First-principles data

At the DFT-HSE06 level, FeBaSO6 (P312) (remark: another spin order may be lower) shows a total spin moment per formula unit of 2.00 μB.
At the DFT-PBEsol level, NiCo3Ru3 (R3m) (remark: doubtful; another spin order may be lower) shows a total spin moment of 4.51 μB per formula unit.
According to DFT-r2SCAN, Zr2HfCr2S8 (C2/m) (remark: another spin order may be lower) has a magnetic moment of 7.99 μB/formula unit.
At the PBE+U level, NiZn3Ge2O8 (Pmc21) (remark: another spin order may be lower) shows a magnetic moment of 2.00 μB/formula unit.
According to r2SCAN+rVV10, rock-salt thorium monocarbide has a net magnetisation per formula unit of 0.00 Bohr magnetons.
At the DFT-r2SCAN level, manganese orthosilicate (I-4) shows a magnetic moment of 0.00 μB per formula unit.
At the r2SCAN+rVV10 level, Mn2NaAsTe (P21/m) shows a net moment of 0.00 μB/formula unit.
At the DFT-r2SCAN level, SmRh2InBi (I4mm) (remark: another spin order may be lower) shows a total magnetic moment per formula unit of 5.93 μB.
At the r2SCAN+rVV10 level, Sc2Y2CBr4Cl (C2/m) shows a magnetic moment of 0.41 μB per formula unit.
At the DFT-r2SCAN level, CaPdZn (Pnma) shows a magnetic moment per formula unit of 0.00 μB.
At the DFT-r2SCAN level, CrNb2Ti2N5 (R3m) (remark: another spin order may be lower) shows a net moment of 2.56 μB/formula unit.
According to DFT-r2SCAN, TlMgGaF6 (Imma) has a net magnetic moment of 0.00 μB/formula unit.
At the EV93 level, CsYMnBr6 (P312) shows a magnetic moment of 5.00 μB per formula unit.
According to DFT-r2SCAN, Ca2GaTaO6 (R-3) has a total magnetic moment of 0.00 μB per formula unit.
At the r2SCAN+rVV10 level, AlNaTe2 (I4/mcm) shows a total magnetic moment of 0.00 μB/formula unit.
According to optPBE-vdW, PtTiS3Se (P3m1) has a total magnetic moment of 0.29 μB/formula unit.
According to DFT-PBEsol, W4CsO12 (F-43m) (remark: the magnetic order is undecided) has a net magnetic moment of 0.76 μB/formula unit.
According to DFT-PBEsol, TiCoGd2O6 (Fm-3m) (remark: another spin order may be lower) has a total magnetic moment per formula unit of 14.27 μB.
According to DFT-r2SCAN, SnPdMn (F-43m) has a magnetic moment of 4.04 μB/formula unit.
According to DFT-PBE, LiScZn2Si2 (P-3m1) has a magnetic moment of 0.00 μB per formula unit.
At the DFT (LDA) level, GaNiO3 (R-3) (remark: another spin order may be lower) shows a net magnetic moment of 1.0 μB/formula unit.
According to r2SCAN+U, ZnTiVP3O12 (Cc) has a total spin moment of 2.00 μB per formula unit.
According to r2SCAN+rVV10, AlV2N (P63/mmc) has a net moment per formula unit of 0.00 μB.
At the DFT-r2SCAN level, PbFe2BaO6 (P4/mmm) shows a total spin moment of 7.92 μB/formula unit.
According to DFT (LDA), cobalt monophosphide (Pnma) has a magnetic moment of 0.00 μB per formula unit.
At the DFT-PBEsol level, GdRu2 (Fd-3m) (remark: not the ground state) shows a net magnetic moment of 0.00 μB/formula unit.
According to DFT-r2SCAN, Ru2CuCsO8 (R-3) has a net magnetic moment of 2.00 μB/formula unit.
According to DFT-r2SCAN, PbSb (Fm-3m) has a magnetic moment of 0.00 μB/formula unit.
At the DFT-r2SCAN level, TmSc(BO3)2 (R-3) (remark: 4f moments left out) shows a net magnetic moment of 0.00 μB per formula unit.
At the r2SCAN+rVV10 level, Bi2LaO3 (P-3m1) shows a magnetic moment of 0.00 μB/formula unit.
According to rVV10, MnAsS4 (C2/m) has a magnetic moment of 2.13 μB per formula unit.
At the DFT-r2SCAN level, U2CeLiSe4 (P2/m) shows a magnetic moment of 5.10 μB per formula unit.